r2SCAN+rVV10 with HSE06 band edges gives cubic MgSe2(110) on rhombohedral yttrium oxyfluoride (0001) a valence offset (film less substrate) of 2.52 eV and a conduction offset (film less substrate) of -1.47 eV.

r2SCAN+rVV10 with HSE06 band edges predicts that cubic rubidium fluoride (100) on tetragonal Rb2HgO2(001) has a valence offset (film less substrate) of -2.69 eV and a conduction offset (film less substrate) of 1.66 eV.

r2SCAN+rVV10 with HSE06 band edges gives cubic cadmium sulfide (100) on chalcopyrite magnesium germanium arsenide (001) (remark: not checked against measurements) a valence offset (film less substrate) of -0.92 eV and a conduction offset (film less substrate) of -0.32 eV.

r2SCAN+rVV10 with HSE06 band edges predicts that Fd-3m MgAl2O4(110) on F-43m InP(110) has a valence offset (film less substrate) of -3.41 eV and a conduction offset (film less substrate) of 2.48 eV.

r2SCAN+rVV10 with HSE06 band edges predicts that rhombohedral NaHoS2(10-14) on cubic germanium(110), coincidence cell 2 (remark: 4f levels left out) has a valence offset (film less substrate) of -2.08 eV and a conduction offset (film less substrate) of 0.362 eV.

r2SCAN+rVV10 with HSE06 band edges gives hexagonal barium nickelate (10-10) on rhombohedral Sr3P2O8(0001) a valence offset (film less substrate) of -0.03 eV and a conduction offset (film less substrate) of -4.37 eV.

r2SCAN+rVV10 with HSE06 band edges predicts that hexagonal cadmium sulfide (11-20) on cubic cadmium telluride (110) has a valence offset (film less substrate) of -1.01 eV and a conduction offset (film less substrate) of -0.112 eV. In the lab, the interface of CdTe with CdS shows a valence band offset of 0.94 eV (in size) and a conduction band offset of 0.03 eV (CdTe's edge is the higher, approximate, actual solar-cell interface).

r2SCAN+rVV10 with HSE06 band edges gives cubic sodium chloride (110) on tetragonal bismuth oxyselenide (112), coincidence cell 3 a valence offset (film less substrate) of -1.98 eV and a conduction offset (film less substrate) of 3.76 eV.

r2SCAN+rVV10 predicts that cubic aluminum arsenide (110) on tetragonal AlGaAs2(112) [zincblende (110)], coincidence cell 4 (remark: this method missed its lab check) has a valence offset (film less substrate) of -0.26 eV and a conduction offset (film less substrate) of 0.04 eV.

r2SCAN+rVV10 with HSE06 band edges predicts that monoclinic hafnium triselenide (001) on tetragonal Ag2BaGeS4(110) has a valence offset (film less substrate) of 0.14 eV and a conduction offset (film less substrate) of -0.65 eV.

r2SCAN+rVV10 with HSE06 band edges predicts that hexagonal magnesium telluride (10-10) on trigonal CaMg2As2(0001) has a valence offset (film less substrate) of -1.01 eV and a conduction offset (film less substrate) of 0.262 eV.

r2SCAN+rVV10 with HSE06 band edges gives rhombohedral alumina(01-12) on tetragonal strontium molybdate (101) a valence offset (film less substrate) of 0.90 eV and a conduction offset (film less substrate) of 3.92 eV.